[DFT (PBEsol)] theta-Al2O3 (C2/m): average electron effective mass = 0.37 m_e
[r2SCAN+U] K4V7SbO20 (Pc): cell volume per atom = 15 Å^3/atom
[DFT (PBE)] orthorhombic tungsten hemiboride (Pnma): ρ_calc = 16.61 g/cm^3, ΔE vs. competing phases = 83 meV atom⁻¹, E_coh = 7.86 eV per atom, D(E_F) = 0.49 per eV per atom; vs measured: W2B (I4/mcm): density = 17.09 g/cm³
[VASP (PBEsol)] GaSe grown at 800 °C (anion share 1) with Cu at a doping level of 10^17.55 cm⁻³ (remark: in holes, at the solubility limit): log₁₀(doping limit/cm⁻³) = 14.53
[DFT-LDA] hexagonal LiAgGe (lithium silver germanide) (P63/mmc): density of states N(E) averaged over approximately E_F ± 0.2 eV = 0.295 states/eV per atom
[PET-OMat-S (machine-learned potential)] trigonal ordered Sc0.5Al0.5N (P3m1): cell volume per atom = 13 Å^3/atom
[r2SCAN meta-GGA] PbGe(AsO4)2 (C2/m): ρ_calc = 5.80 g/cm^3, ΔE vs. competing phases = 24 meV atom⁻¹, E_coh = 4.41 eV per atom
[isotropic Eliashberg theory in PBEsol] hexagonal Sc-Zn compound ScZn2 (P63/mmc): T_c (isotropic Migdal–Eliashberg) = 1.3 K
[r2SCAN meta-GGA] trigonal ordered ZnSe0.5S0.5 (P3m1), Al_{Zn} defect (next to 3 S and 1 Se), substituted fraction x = 1/16: a-axis length = 3.925 Å, c lattice constant = 12.82 Å, mean distance between the dopant and its 4 nearest neighbours = 2.349 Å, relative change in volume per atom = 1.119 %
[r2SCAN+rVV10] orthorhombic Sr3H3I2Br (Cmme): cell volume per atom = 25 Å^3/atom
[PBEsol+DMFT at 600 K with a fixed double counting] tetragonal CuCo3S4 (copper cobalt sulfide) (I-42m), double counting: fixed, kelvin: 600: DMFT magnetic-ion character of the band-edge states (lesser of the two edge values, 0 if there is no gap or a broad band defines it) = 0.0 %, DMFT average long-lived local moment per Co atom = 1.1 μ_B
[r2SCAN+rVV10] hexagonal UAl3C3 (uranium aluminum carbide) (P63/mmc) (remark: the magnetic order is undecided): net magnetization = 0.4 μ_B/atom
[r2SCANh] rhombohedral RbRu(CO3)2 (R-3): net magnetization = 0.0 μ_B/atom
[r2SCAN meta-GGA] CaMgCu3Zn (P-6m2): v_F (rms) = 8.58 10⁵ m/s
[r2SCAN meta-GGA] tetragonal Si3O4F4 (I4/mcm): ρ_calc = 2.09 g/cm^3, ΔE vs. competing phases = 17 meV atom⁻¹, E_coh = 5.80 eV per atom
[r2SCAN+rVV10] monoclinic KCo2O4 (potassium cobalt oxide) (P21/m) (remark: the magnetic order is undecided): largest site-resolved magnetic moment = 0.41 μ_B, μ_0M_s = 0.14 T, ferromagnetic stabilization energy relative to the lowest competing magnetic order = 0.0 meV per magnetic atom
[r2SCAN meta-GGA] InNbS2 (R-3m): ρ_calc = 5.25 g/cm^3, ΔE vs. competing phases = 113 meV atom⁻¹, E_coh = 4.62 eV per atom, D(E_F) = 0.45 per eV per atom
[PET-OMat-S (machine-learned potential)] δ-titanium(II) hydride, (110) biaxial strain, ε = -0.75% (remark: without LO-TO splitting): top zone-centre optical mode = 1289 cm⁻¹
[DFT (PBE)] orthorhombic SnW3O8 (tin tungsten oxide) (Immm): enthalpy of formation = -1.7 eV per atom
[DFT (PBEsol)] RuWN (P4/nmm), on the lattice of ZrWN: c-axis resistivity–mean free path product = 26.19 10⁻¹⁶ Ω m²
[r2SCAN meta-GGA] BiMnO3 (R3c): net magnetization = 0.8 μ_B/atom; vs measured: BiMnO3 (perovskite): saturation moment per atom = 0.72 μB
[a learned potential, on a structure that the potential relaxed and DFT didn't] NbBe2B2 (P-3m1): mean atomic volume of the structure optimised with a machine-learned potential and not with DFT = 9.66 Å^3/atom, E_f (MLIP energy and geometry, not DFT-relaxed) = -0.198 eV per atom, machine-learned force field energy above the hull of competing phases (MLFF-optimised geometry, not optimised by DFT) = 274 meV atom⁻¹
[r2SCAN+rVV10] triclinic CsOsO3F3 (P-1): ρ_calc = 5.32 g/cm^3, ΔE vs. competing phases = -64 meV atom⁻¹, E_coh = 4.46 eV per atom
[DFT (PBEsol)] ZrTi2C3 (P-3m1): enthalpy of formation = -0.9 eV per atom
[PET-OMAD-S (machine-learned potential)] monoclinic BaMg2BiAs (barium magnesium bismuth arsenide) (C2/m): enthalpy of formation = -0.8 eV per atom
[r2SCAN+U+rVV10] orthorhombic NaCrCl3 (sodium chromium chloride) (C2221): ρ_calc = 2.57 g/cm^3, ΔE vs. competing phases = 54 meV atom⁻¹
[r2SCAN meta-GGA] rhombohedral Cu4SnP10 (copper tin phosphide) (R3m): cell volume per atom = 18 Å^3/atom
[PET-OMat, quasi-harmonic to first order (on a structure that the potential relaxed and DFT didn't)] tetragonal Th2MoC2 (thorium molybdenum carbide) (I4/mmm): direction-averaged linear CTE at 300 K (MLIP) = 5.2 ppm/K, average coefficient of linear thermal expansion between 300 and 1000 K from a machine-learned interatomic potential = 5.8 ppm/K, thermodynamic Grüneisen parameter at 300 K computed with a machine-learned interatomic potential = 1.14, axial thermal expansivity along a at T = 300 K using a machine-learned force field = 5.1 ppm/K, α_b (300 K, MLIP) = 5.1 ppm/K, thermal expansion coefficient along the c axis at 300 K from a machine-learned potential = 5.5 ppm/K
[DFT (PBEsol)] B2 ScRu (Pm-3m), -1% biaxial strain in the (001) plane (remark: doubtful: the k-mesh, or the interpolation on it, may be too coarse): bulk resistivity at room temperature = 8 μΩ-cm
[HSE06 hybrid DFT] hexagonal BaTaNbO6 (barium tantalum niobium oxide) (P-6c2): computed E_g^dir = 5.32 eV
[PBE+D3(BJ)] cubic La-Pb compound LaPb3 (Pm-3m): density of states N(E) averaged over approximately E_F ± 0.2 eV = 0.620 states/eV per atom
[r2SCAN meta-GGA] orthorhombic perovskite strontium zirconium trioxide (Pnma): net magnetization = 0.0 μ_B/atom